First-principles data

Formula & Symmetry & Theory & Remark & Highest-frequency Γ mode without LO–TO splitting [cm^-1] \\
\hline
SrNiGeN & P4/nmm, No. 129 & DFT (PBEsol) & without LO-TO splitting & 741 \\